{"formula": "hafnium zirconate", "sg": "Pc", "case": "defect pair of Mg replacing Hf and Mg replacing Hf, ordered alloy", "xc": "r2SCAN", "remark": "the host may rearrange around Mg_Hf–Mg_Hf(-2)", "metastable (2-/-) thermodynamic transition level above the valence band edge [eV]": 0.37, "metastable (3-/2-) thermodynamic transition level above the valence band edge [eV]": 1.29}
{"formula": "bixbyite indium sesquioxide", "sg": "Ia-3", "case": "defect pair of an O self-interstitial and an O self-interstitial", "xc": "HSE06", "metastable (2-/-) thermodynamic transition level above the valence band edge [eV]": 1.95, "metastable (2-/-) thermodynamic transition level below the conduction band edge [eV]": 0.65}
{"formula": "m-hafnium dioxide", "case": "defect pair of Si replacing Hf and La replacing Hf", "xc": "HSE06", "metastable (0/+) thermodynamic transition level above the valence band edge [eV]": 0.33, "metastable (0/+) thermodynamic transition level below the conduction band edge [eV]": 5.36, "metastable (2-/-) thermodynamic transition level above the valence band edge [eV]": 5.33, "metastable (2-/-) thermodynamic transition level below the conduction band edge [eV]": 0.36}
{"formula": "BN", "sg": "F-43m", "case": "interstitial H next to interstitial H", "xc": "HSE06", "metastable (+/2+) thermodynamic transition level above the valence band edge [eV]": 2.95, "metastable (+/2+) thermodynamic transition level below the conduction band edge [eV]": 2.84, "metastable (0/+) thermodynamic transition level above the valence band edge [eV]": 0.93, "metastable (0/+) thermodynamic transition level below the conduction band edge [eV]": 4.87}
{"formula": "β-trisilicon tetranitride", "case": "defect pair of a H interstitial and Ge replacing Si", "xc": "HSE06", "remark": "some electrons of Ge_Si–H_i(-3) may be the host's own", "metastable (3-/2-) thermodynamic transition level above the valence band edge [eV]": 5.26, "metastable (3-/2-) thermodynamic transition level below the conduction band edge [eV]": 0.51}
{"formula": "gallium(III) nitride", "case": "defect pair of a N vacancy defect and C replacing N", "xc": "r2SCAN", "metastable (+/2+) thermodynamic transition level above the valence band edge [eV]": 0.36, "metastable (0/+) thermodynamic transition level above the valence band edge [eV]": 0.30}
{"formula": "gallium(III) arsenide", "case": "defect pair of an As vacancy defect and C replacing As", "xc": "HSE06", "metastable (2-/-) thermodynamic transition level above the valence band edge [eV]": 1.09, "metastable (2-/-) thermodynamic transition level below the conduction band edge [eV]": 0.26}